Calculated properties

SiO2 (I41/amd) by GW (G0W0@PBE) → calculated E_g 9.12 eV [measured: SiO2 (quartz, P3121): band gap = 9.0 eV (approximate)]